{"compound": "MgSiTeO6", "space_group": "P-31c", "system": "(0001) facet, terminated by half a plane of Mg over 3 O", "method": "r2SCAN", "surface energy γ [J/m2]": 1.03}
{"compound": "Zr6BI12", "space_group": "R-3", "method": "r2SCAN+rVV10", "heat of formation [eV per atom]": -1.13}